DFT results

NpLaCl6 in P-6, #174 | r2SCAN+rVV10 | total spin moment 0.00 μB per formula unit
SrGe2O5 in Pbam | HSE06 | total spin moment 0.00 μB per formula unit